Simulation summary

CuSe (copper(II) selenide) (space group F-43m) | GGA-PBEsol | volume of the conventional unit cell (Z = 4): 157.4 Å³ | volume per atom: 19.67 Å³
NaPS2 (space group C2/c) | N12 | unit cell volume: 338.5 Å³ | number of atoms in the cell: 16
Si3S4 (space group C2) | r2SCAN+rVV10 | unit-cell volume (Z = 22): 3326 Å³
Rb2Zr3Te6 (space group C2/m) | r2SCAN+rVV10 | cell volume (22 atoms): 760.5 Å³
Y7ThN8 (space group P4332) | r²SCAN | unit cell volume (Z = 4): 961.9 Å³
ε-Ag3Sn | GGA-PBE | cell volume: 154.6 Å³ | number of atoms in the cell: 8 | volume per atom: 19.33 Å³
Sn4Sb3Te (space group Cmmm) | r2SCAN+rVV10 | volume of the conventional unit cell (16 atoms): 464.6 Å³
La4TeSe3S2 (space group Pm) | HSE06+D3(BJ) | unit cell volume (10 atoms): 308.4 Å³
SiCH2Br2 (space group Cc) | r2SCAN+rVV10 | conventional cell volume: 488.9 Å³ | number of atoms in the cell: 24
Zr3Ni4BiAsSb2 (space group I222) | GAM | unit cell volume: 446.7 Å³ | number of atoms in the cell: 22
NaAlS2 (space group C2/c) | r²SCAN | volume of the unit cell: 352.2 Å³ | number of formula units Z: 4
ordered SnSe1.25S0.75 (space group Pm) | vdW-DF2 | unit-cell volume: 342.4 Å³ | number of atoms in the cell: 12
Cu7In (space group Fm-3m) | PET-OMat-S (machine-learned potential) | conventional cell volume (32 atoms): 418.9 Å³
YTaWB6 (space group P6mm) | GGA-PBE | unit cell volume (Z = 1): 88.38 Å³
ordered W0.5Mo0.5O2 (space group P-421m) | GGA-PBE | unit-cell volume: 136.1 Å³ | number of atoms in the cell: 12
Li2ZrPt (space group F-43m) | GGA-PBE | conventional cell volume: 262.1 Å³ | number of atoms in the cell: 16
Ti2CuAl (space group P21/m) | EAM (force field) (remark: doubtful: it relaxed to a cell whose proportions differ from the given one's by over 8%) | cell volume V (8 atoms): 128.3 Å³ | volume per atom: 16.03 Å³
TaW2B6 (space group R-3m) | HISS | conventional cell volume (hexagonal axes, Z = 3): 235.9 Å³
RbOs2S6 (space group Fd-3m) | GGA-PBE | unit cell volume (72 atoms): 1764 Å³ | volume per atom: 24.50 Å³
HfCr3C2N2 (space group P-1) | GGA-PBEsol (remark: doubtful: it relaxed to a cell whose proportions differ from the given one's by over 8%) | conventional cell volume: 72.56 Å³ | number of formula units Z: 1
Cd2Zn3S3Se2 (space group R3m) | LDA | unit-cell volume (hexagonal axes, 30 atoms): 659.7 Å³
kesterite copper zinc germanium sulfide | r²SCAN | volume of the unit cell (Z = 2): 296.5 Å³ | volume per atom: 18.53 Å³
SiS2-type beryllium bromide | r2SCAN+D3(BJ) | unit cell volume: 316.8 Å³ | number of atoms in the cell: 12
Cu2GeTe3 (copper germanium telluride) (space group Cc) | HSE | cell volume (Z = 4): 650.4 Å³